Computed values

r²SCAN gives ZrNb3N4 in #187 (remark: without LO-TO splitting) a maximum zone-center phonon frequency (no LO-TO splitting) of 649 cm^-1.
HSE gives NbLaK2O5 in #129 a calculated Eg^dir of 5.00 eV.